First-principles data

crystal & functional & result \\
\hline
hexagonal C(0001) deposited on Sr4P2O(101) & r²SCAN+rVV10 & minimum distance across the interface d_min 3.03 angstrom; dipole-induced potential shift at the interface 1.31 eV \\
TaC(100) deposited on AuBr(001) & r²SCAN+rVV10 & minimum distance across the interface d_min 3.09 angstrom; dipole-induced potential shift at the interface -0.27 eV \\
P213 CoSi(100) on P212121 BaSiO3(001) & r²SCAN+rVV10 & minimum distance across the interface d_min 2.04 angstrom; dipole-induced potential shift at the interface 2.60 eV \\
Fe(100) deposited on GaAs(100), coincidence cell 2 & r²SCAN+rVV10 & minimum distance across the interface d_min 2.34 angstrom; dipole-induced potential shift at the interface -1.54 eV \\
Ta(100) deposited on Ca3Ti2O7(100) & r²SCAN+rVV10 & minimum distance across the interface d_min 1.99 angstrom; dipole-induced potential shift at the interface 2.14 eV \\
MgGeP2(001) deposited on Ba3TiS5(001) & r²SCAN+rVV10 & minimum distance across the interface d_min 2.34 angstrom \\
Im-3m W(110) on P-43m Cu3NbSe4(100) & r²SCAN+rVV10 & minimum distance across the interface d_min 2.55 angstrom; dipole-induced potential shift at the interface -0.17 eV \\
Nb(100) deposited on CaPtF6(11-20) & r²SCAN+rVV10 & minimum distance across the interface d_min 1.98 angstrom; dipole-induced potential shift at the interface -2.84 eV \\
Ru(10-11) deposited on ScPO4(110) & r²SCAN+rVV10 & minimum distance across the interface d_min 2.10 angstrom; dipole-induced potential shift at the interface 0.220 eV \\
P63/mmc Ti2AlC(0001) on F-43m AlSb(110) & r²SCAN+rVV10 & minimum distance across the interface d_min 2.61 angstrom; dipole-induced potential shift at the interface 0.45 eV \\
Ag(100) deposited on Y2Si2O7(110) & r²SCAN+rVV10 & minimum distance across the interface d_min 2.37 angstrom; dipole-induced potential shift at the interface 0.566 eV \\
Fm-3m Cu(100) on P-43m Cu3NbSe4(100) & r²SCAN+rVV10 & minimum distance across the interface d_min 2.44 angstrom; dipole-induced potential shift at the interface -0.0183 eV \\